According to r2SCAN and r2SCAN+rVV10, CuGeLa₃Se₇ (P6₃) has a largest ωLO among the polar modes of 305 cm⁻¹.

At the DFT (r2SCAN) level, Nd₂O₇Pt₂ (Fd3̄m) shows a largest ωLO among the polar modes of 636 cm⁻¹.